Task: estimate the PBEsol+SOC result for plutonium(III) oxysulfide (space group No. 164) (remark: other calculations of this phase find no net moment).
Answer: total magnetic moment 9.27 μB per formula unit

Task: estimate the r²SCAN result for Mo2Na2O12TlW2 (space group No. 115).
Answer: total magnetic moment 0.00 μB/formula unit

Q: What does r²SCAN give for Ba2Rh2Sn (space group No. 15)?
A: The magnetic moment is 0.00 μB per formula unit.

Q: What does r2SCAN+rVV10 give for Cr2InCl6 (space group P-31m) (remark: another spin order may be lower)?
A: The total spin moment is 7.00 μB/formula unit.

Q: What does HSE give for Cl6MgMnRb (space group No. 5)?
A: The total spin moment is 4.00 μB per formula unit.

Task: estimate the r²SCAN result for ThCuSi (space group P-6m2).
Answer: total magnetic moment 0.58 μB per formula unit

Task: estimate the r2SCAN+U result for HfO6Sr2Ti (space group No. 14).
Answer: total magnetic moment per formula unit 0.00 μB

Q: What does r²SCAN give for LaGaWO6 (space group Pmmn)?
A: The total magnetization is 0.00 μB per formula unit.

Task: estimate the r²SCAN result for Ta4Nb2C5 (space group C2/m).
Answer: total magnetic moment per formula unit 0.00 μB

Task: estimate the GGA-PBEsol result for Rb2AgNiF6 (space group Fm-3m).
Answer: magnetic moment per formula unit 1.0 μB

Q: What does GGA-PBEsol give for bismuth manganese trioxide (space group No. 99)?
A: The net moment per formula unit is 3.87 μB.

Task: estimate the HSE result for Ag4PdRh (space group No. 47) (remark: another spin order may be lower).
Answer: magnetic moment 0.84 μB per formula unit

Q: What does optB86b-vdW give for AuKSe2 (space group No. 127)?
A: The total spin moment is 0.00 μB/formula unit.

Task: estimate the BEEF-vdW result for Fe6Pd8CoNi (space group Cmmm) (remark: another spin order may be lower).
Answer: total magnetic moment 23.01 μB per formula unit

Task: estimate the r²SCAN result for AlMn2Ni3 (space group No. 164).
Answer: net magnetic moment 9.60 μB/formula unit

Task: estimate the r2SCAN+U+rVV10 result for MnZr2Cl6 (space group P-3m1).
Answer: magnetic moment 0.00 μB per formula unit